Simulation summary

At the r2SCAN level, hexagonal Y5Ge3C (space group P63/mcm, hexagonal) shows a worst-axis ρ0λ of 72.9 ×10⁻¹⁶ Ω m².
At the r2SCAN level, monoclinic Mg7Ga5 (space group C2/m, monoclinic) shows a worst-axis ρ0λ of 13.6 ×10⁻¹⁶ Ω m².
According to r2SCAN, Mg5InSn2 (space group Immm) has a worst-axis ρ0λ of 19.3 ×10⁻¹⁶ Ω m².
According to r2SCAN, rhombohedral PdPt4S8 (space group R-3m, rhombohedral) has a worst-axis ρ0λ of 87.8 ×10⁻¹⁶ Ω m².
At the r2SCAN level, Ca5Ag3 (space group I4/mcm) shows a worst-axis ρ0λ of 24.7 ×10⁻¹⁶ Ω m².
According to r2SCAN, tetragonal CoCrN2 (space group I-42d, tetragonal) has a worst-axis ρ0λ of 168 ×10⁻¹⁶ Ω m² and a transport spin polarization of 1 %.
According to r2SCAN, tetragonal PdZn3 (space group I4/mmm, tetragonal) has a worst-axis ρ0λ of 17.5 ×10⁻¹⁶ Ω m².
At the r2SCAN level, monoclinic La2Y3Pd2 (space group C2/m, monoclinic) shows a worst-axis ρ0λ of 27.4 ×10⁻¹⁶ Ω m² and a transport spin polarization of -1 %.
At the r2SCAN level, orthorhombic Cu2Zn3 (space group Fdd2, orthorhombic) shows a worst-axis ρ0λ of 13.6 ×10⁻¹⁶ Ω m².
According to r2SCAN, LaCu2Si (space group R-3m) has a worst-axis ρ0λ of 20.6 ×10⁻¹⁶ Ω m².
According to r2SCAN, Ti4Co2Zn5 (space group P2/m) has a worst-axis ρ0λ of 30.9 ×10⁻¹⁶ Ω m².
At the r2SCAN level, orthorhombic Y4Ni3Au (space group Pmm2, orthorhombic) shows a worst-axis ρ0λ of 37.0 ×10⁻¹⁶ Ω m².
According to r2SCAN, orthorhombic CaPd5Ga7 (space group Imm2, orthorhombic) has a worst-axis ρ0λ of 24.3 ×10⁻¹⁶ Ω m².
At the r2SCAN level, tetragonal MnNiIr6 (space group P4/mmm, tetragonal) shows a worst-axis ρ0λ of 7.53 ×10⁻¹⁶ Ω m² and a transport spin polarization of 15 %.
At the r2SCAN level, tetragonal ordered VW0.8Mo0.2 (space group P4/mmm, tetragonal) shows a worst-axis ρ0λ of 8.38 ×10⁻¹⁶ Ω m².
According to r2SCAN, trigonal HfRh3Zn2 (space group P-3m1, trigonal) has a worst-axis ρ0λ of 23.0 ×10⁻¹⁶ Ω m².
According to r2SCAN+rVV10, rhombohedral CaScTe2 (space group R-3m, rhombohedral) has a worst-axis ρ0λ of 30.6 ×10⁻¹⁶ Ω m².
At the r2SCAN level, hexagonal Mg2Ni3Al (space group P63/mmc, hexagonal) shows a worst-axis ρ0λ of 18.4 ×10⁻¹⁶ Ω m².
According to r2SCAN, trigonal HfNb3Fe8 (space group P3m1, trigonal) has a worst-axis ρ0λ of 21.2 ×10⁻¹⁶ Ω m² and a transport spin polarization of -1 %.
At the r2SCAN level, rhombohedral ZrNbC2 (space group R-3m, rhombohedral) shows a worst-axis ρ0λ of 11.5 ×10⁻¹⁶ Ω m².
At the r2SCAN level, triclinic DyCoSn2 (space group P-1, triclinic) shows a worst-axis ρ0λ of 102 ×10⁻¹⁶ Ω m².
According to r2SCAN+rVV10, rhombohedral Sr2PtAl (space group R3m, rhombohedral) has a worst-axis ρ0λ of 25.1 ×10⁻¹⁶ Ω m².
At the r2SCAN level, rhombohedral Sc4MgCuGa2 (space group R-3m, rhombohedral) shows a worst-axis ρ0λ of 20.5 ×10⁻¹⁶ Ω m².
At the r2SCAN level, tetragonal Hf5Al11 (space group P4mm, tetragonal) shows a worst-axis ρ0λ of 63.3 ×10⁻¹⁶ Ω m².